DFT results

BeGeAs₂ (I4̄2d) by r²SCAN → Fröhlich coupling constant α for electrons 0.091, conduction-band polaron binding energy 3.3 meV, hole Fröhlich coupling constant 0.092, E_bind of the hole polaron 3.4 meV, hole polaron effective mass 0.30 m_0
SrCaMgF₆ (P3̄1c) by r²SCAN → Fröhlich coupling constant α for electrons 5.40, conduction-band polaron binding energy 236 meV, polaronic electron mass 2.8 m_0, average ħω_LO 40 meV
GaAsO3 (Cm) by r²SCAN → Fröhlich coupling constant α for electrons 1.30, conduction-band polaron binding energy 96 meV, polaronic electron mass 0.48 m_0, hole Fröhlich coupling constant 2.85, E_bind of the hole polaron 214 meV, hole polaron effective mass 3.3 m_0
MgAlO(PO₄) (P2₁/c) by r²SCAN → Fröhlich coupling constant α for electrons 2.14, conduction-band polaron binding energy 177 meV, polaronic electron mass 0.75 m_0, hole Fröhlich coupling constant 7.85, average ħω_LO 81 meV
lanthanum yttriate (LaYO₃) (C2) by r²SCAN → Fröhlich coupling constant α for electrons 2.21, conduction-band polaron binding energy 154 meV, polaronic electron mass 1.0 m_0, average ħω_LO 68 meV
RuSi₂ (Cmce) by r²SCAN → Fröhlich coupling constant α for electrons 0.369, conduction-band polaron binding energy 19 meV, polaronic electron mass 0.72 m_0, hole Fröhlich coupling constant 0.189, E_bind of the hole polaron 9.8 meV, hole polaron effective mass 0.19 m_0
MgTe₂O₅ (Pbcn) by r²SCAN → Fröhlich coupling constant α for electrons 3.27, conduction-band polaron binding energy 176 meV, polaronic electron mass 2.4 m_0, hole Fröhlich coupling constant 2.57, E_bind of the hole polaron 138 meV, hole polaron effective mass 1.2 m_0
AgZn₂InTe₄ (I4̄2m) by r²SCAN+rVV10 and r²SCAN → Fröhlich coupling constant α for electrons 0.194, conduction-band polaron binding energy 4.4 meV, polaronic electron mass 0.096 m_0, hole Fröhlich coupling constant 0.399, E_bind of the hole polaron 9.0 meV, hole polaron effective mass 0.41 m_0
swedenborgite (NaBe₄SbO₇) by r²SCAN → Fröhlich coupling constant α for electrons 2.39, conduction-band polaron binding energy 194 meV, polaronic electron mass 0.97 m_0, average ħω_LO 79 meV
KSbO3 (R-3) by r²SCAN → Fröhlich coupling constant α for electrons 2.06, conduction-band polaron binding energy 121 meV, polaronic electron mass 0.68 m_0, hole Fröhlich coupling constant 8.42, average ħω_LO 58 meV
lanthanum yttrium sulfide (LaYS₃) (P2₁/m) by r²SCAN → Fröhlich coupling constant α for electrons 1.42, conduction-band polaron binding energy 49 meV, polaronic electron mass 0.64 m_0, hole Fröhlich coupling constant 1.66, E_bind of the hole polaron 59 meV, hole polaron effective mass 0.91 m_0
beta-triboron silicide by r²SCAN → Fröhlich coupling constant α for electrons 0.164, conduction-band polaron binding energy 7.1 meV, polaronic electron mass 0.49 m_0, hole Fröhlich coupling constant 0.182, E_bind of the hole polaron 8.0 meV, hole polaron effective mass 0.69 m_0
Cs₂SiP₂ (Ibam) by r²SCAN+rVV10 and r²SCAN → Fröhlich coupling constant α for electrons 1.87, conduction-band polaron binding energy 43 meV, polaronic electron mass 1.1 m_0, hole Fröhlich coupling constant 2.14, E_bind of the hole polaron 47 meV, hole polaron effective mass 1.2 m_0
ordered SiSe₁.₅S₀.₅ (Cm) by r²SCAN+rVV10 and r²SCAN → Fröhlich coupling constant α for electrons 0.631, conduction-band polaron binding energy 36 meV, polaronic electron mass 0.88 m_0, hole Fröhlich coupling constant 0.762, E_bind of the hole polaron 43 meV, hole polaron effective mass 1.7 m_0
Mg2TeS (P3m1) by r²SCAN+rVV10 and r²SCAN → Fröhlich coupling constant α for electrons 0.779, conduction-band polaron binding energy 33 meV, polaronic electron mass 0.31 m_0, hole Fröhlich coupling constant 1.59, E_bind of the hole polaron 69 meV, hole polaron effective mass 1.6 m_0
BaTe₃O₇ (P2₁/c) by r²SCAN → Fröhlich coupling constant α for electrons 5.40, conduction-band polaron binding energy 260 meV, average ħω_LO 45 meV
Er₂O₂(CN₂) (P3̄m1) by r²SCAN → Fröhlich coupling constant α for electrons 2.14, conduction-band polaron binding energy 140 meV, polaronic electron mass 1.1 m_0, average ħω_LO 63 meV
ullmannite-type BiIrS by r²SCAN → Fröhlich coupling constant α for electrons 0.239, conduction-band polaron binding energy 4.9 meV, hole Fröhlich coupling constant 0.220, E_bind of the hole polaron 4.5 meV, hole polaron effective mass 0.44 m_0, average ħω_LO 20 meV
BaCaSn₂O₆ (Pmn2₁) by r²SCAN → Fröhlich coupling constant α for electrons 1.58, conduction-band polaron binding energy 99 meV, polaronic electron mass 0.45 m_0, average ħω_LO 62 meV
YAg₃S₃ (R3̄) by r²SCAN → Fröhlich coupling constant α for electrons 1.32, conduction-band polaron binding energy 31 meV, polaronic electron mass 0.46 m_0, hole Fröhlich coupling constant 1.83, E_bind of the hole polaron 44 meV, hole polaron effective mass 1.0 m_0
BaCuAsS4 (I-4) by r²SCAN+rVV10 and r²SCAN → Fröhlich coupling constant α for electrons 1.39, conduction-band polaron binding energy 27 meV, polaronic electron mass 0.78 m_0, hole Fröhlich coupling constant 1.95, E_bind of the hole polaron 39 meV, hole polaron effective mass 1.7 m_0
LaBiCu₂O₂Se₂ (P4mm) by r²SCAN → Fröhlich coupling constant α for electrons 0.827, conduction-band polaron binding energy 23 meV, polaronic electron mass 0.23 m_0, hole Fröhlich coupling constant 2.23, E_bind of the hole polaron 64 meV, hole polaron effective mass 2.3 m_0
CuInAl₄Se₈ (C2) by r²SCAN → Fröhlich coupling constant α for electrons 0.517, conduction-band polaron binding energy 17 meV, polaronic electron mass 0.25 m_0, average ħω_LO 32 meV
La6MgGe2Se14 (P3) by r²SCAN+rVV10 and r²SCAN → Fröhlich coupling constant α for electrons 1.52, conduction-band polaron binding energy 37 meV, polaronic electron mass 1.0 m_0, hole Fröhlich coupling constant 1.25, E_bind of the hole polaron 31 meV, hole polaron effective mass 0.62 m_0